Calculated properties

orthorhombic CoFeO$_6$Sr$_2$ in #65 / r2SCAN+U / plasma frequency 2.85 eV / rms Fermi velocity 4.89 ×10⁵ m/s / resistivity times mean free path 33.8 ×10⁻¹⁶ Ω m² / lowest plasma frequency 2.64 eV / highest plasma frequency 3.18 eV / resistivity times mean free path along best axis 27.5 ×10⁻¹⁶ Ω m²
tetragonal CuSc$_2$Zn in #123 / DFT-r2SCAN / plasma frequency 4.65 eV / rms Fermi velocity 4.73 ×10⁵ m/s / resistivity times mean free path 11.1 ×10⁻¹⁶ Ω m² / lowest plasma frequency 4.16 eV / highest plasma frequency 4.87 eV / resistivity times mean free path along best axis 10.2 ×10⁻¹⁶ Ω m²
cubic GeMnNbRu in #216 / DFT-r2SCAN / plasma frequency 1.01 eV / rms Fermi velocity 3.22 ×10⁵ m/s / resistivity times mean free path 161 ×10⁻¹⁶ Ω m²
Ba6SrCa2 in Fmmm / DFT-r2SCAN / plasma frequency 1.74 eV / rms Fermi velocity 3.09 ×10⁵ m/s / resistivity times mean free path 53.6 ×10⁻¹⁶ Ω m² / lowest plasma frequency 1.50 eV / highest plasma frequency 2.12 eV / resistivity times mean free path along best axis 36.9 ×10⁻¹⁶ Ω m²
tetragonal As$_3$Ba$_2$GaPd$_4$ in #115 / DFT-r2SCAN / plasma frequency 3.88 eV / rms Fermi velocity 4.42 ×10⁵ m/s / resistivity times mean free path 15.6 ×10⁻¹⁶ Ω m² / lowest plasma frequency 2.27 eV / highest plasma frequency 4.47 eV / resistivity times mean free path along best axis 11.8 ×10⁻¹⁶ Ω m²
tetragonal BaGaSc in #129 / DFT-r2SCAN / plasma frequency 0.81 eV / rms Fermi velocity 2.41 ×10⁵ m/s / resistivity times mean free path 202 ×10⁻¹⁶ Ω m² / lowest plasma frequency 0.71 eV / highest plasma frequency 0.97 eV / resistivity times mean free path along best axis 153 ×10⁻¹⁶ Ω m²
orthorhombic AuBaGe$_2$ in #63 / DFT-r2SCAN / plasma frequency 3.95 eV / rms Fermi velocity 6.33 ×10⁵ m/s / resistivity times mean free path 20.9 ×10⁻¹⁶ Ω m² / lowest plasma frequency 2.13 eV / highest plasma frequency 4.93 eV / resistivity times mean free path along best axis 13.5 ×10⁻¹⁶ Ω m²
orthorhombic Ni$_2$Y$_6$Zn in #71 / DFT-r2SCAN / plasma frequency 1.76 eV / rms Fermi velocity 1.82 ×10⁵ m/s / resistivity times mean free path 31.5 ×10⁻¹⁶ Ω m² / lowest plasma frequency 1.44 eV / highest plasma frequency 1.98 eV / resistivity times mean free path along best axis 26.0 ×10⁻¹⁶ Ω m²